Computed values

wurtzite CdTe was studied in PBE, where its unit cell volume equals 143.6 Å³ and its number of atoms in the cell equals 4.
Within PBEsol, Mn6Cu2LiTe9 [Cm] is found to have a cell volume V of 987.5 Å³ and a number of atoms in the cell of 36.
Within r²SCAN, Ni4ScAs2 [P42/mnm] is found to have a volume of the conventional unit cell (Z = 2) of 184.7 Å³.
SnIn6 [C2/m] was studied in PET-OMAD-S (machine-learned potential) (remark: doubtful: it relaxed to a cell whose proportions differ from the given one's by over 8%), where its unit cell volume (Z = 2) equals 360.6 Å³.
Within r2SCAN+D4, AgRbCs4O2Te [P4/mmm] is found to have a cell volume V (9 atoms) of 339.9 Å³ and a volume per atom of 37.76 Å³.
Cr3Si-type SnMo3 was studied in r²SCAN, where its cell volume V (Z = 2) equals 132.6 Å³.
Within SG4, Y2S [P4/nmm] is found to have a unit cell volume of 149.8 Å³ and a number of formula units Z of 2.
Within r2SCAN+rVV10, RbScTeSe [R3m] is found to have a unit cell volume (hexagonal axes) of 362.5 Å³ and a number of atoms in the cell of 12.
Sr2Ca2Bi2O [I4/mmm] was studied in HSE06, where its volume of the conventional unit cell (14 atoms) equals 402.5 Å³ and its volume per atom equals 28.75 Å³.
Within r²SCAN, Pb2BaAtF5 [P4/nmm] is found to have a unit-cell volume (Z = 2) of 374.6 Å³.
BaCu2BP [I4mm] was studied in HISS, where its volume of the unit cell (Z = 2) equals 177.5 Å³.
Within r²SCAN, V2AgAl [P4/nmm] is found to have a unit-cell volume (64 atoms) of 963.8 Å³.
chalcopyrite CuBSe2 was studied in HSE06, where its cell volume equals 271.6 Å³, its number of atoms in the cell equals 16 and its volume per atom equals 16.97 Å³.
Within optB88-vdW, VNbSi2 [Pmmm] is found to have a unit-cell volume of 59.17 Å³ and a number of formula units Z of 1.
Within PBEsol, VNb3O10 [P1] is found to have a volume of the unit cell (Z = 1) of 300.4 Å³.
MoTiN [I-4m2] was studied in RPBE, where its cell volume V equals 146.9 Å³ and its number of formula units Z equals 4.
Within rev-vdW-DF2, rhombohedral WS2 is found to have a volume of the unit cell (hexagonal axes) of 161.6 Å³, a number of atoms in the cell of 9 and a volume per atom of 17.96 Å³.
D022 Al3Ti was studied in AM05, where its unit cell volume equals 124.4 Å³ and its number of formula units Z equals 2.
Zn4Rh3 [R-3] was studied in r²SCAN, where its unit cell volume (hexagonal axes, 42 atoms) equals 560.3 Å³.
β-BeI2 was studied in optB86b-vdW, where its cell volume (Z = 32) equals 3126 Å³.
TaRb2SBr5 [I4mm] was studied in HSE06, where its unit cell volume (Z = 2) equals 612.6 Å³.
SiAl2 [P-3m1] was studied in MACE-MPA-0 (machine-learned potential), where its unit cell volume (3 atoms) equals 46.54 Å³ and its volume per atom equals 15.51 Å³.
MgK4S3 [C2/m] was studied in HSE06, where its cell volume V equals 937.6 Å³ and its number of atoms in the cell equals 32.
lucabindiite (KAs4O6Cl) was studied in vdW-DF3-opt2, where its unit-cell volume (12 atoms) equals 211.8 Å³.